| crystal | symmetry | theory | interband ε2 (3 eV) | interband ε2 (5 eV) |
|---|---|---|---|---|
| Sr2Au2Ge | C2/m | r2SCAN | 5.7 | 4.5 |